When Ga3Al2Sb5 (space group Imm2) is calculated with PET-OMAD-S (machine-learned potential), the unit cell volume is 575.3 Å³, the number of formula units Z is 2 and the volume per atom is 28.77 Å³.
We ran MACE-MPA-0 (machine-learned potential) on Na$_{4}$H$_{3}$F (space group P4/mmm, no. 123) and found that its unit cell volume is 109.7 Å³ and its number of atoms in the cell is 8.
We ran optB86b-vdW on NaSn$_{2}$As$_{2}$ (space group R$\bar{3}$m, no. 166) and found that its unit cell volume (hexagonal axes, Z = 3) is 389.1 Å³ and its volume per atom is 25.94 Å³.
When PbSnS2 (space group R-3m) is calculated with HISS, the unit cell volume (hexagonal axes, Z = 6) is 609.4 Å³.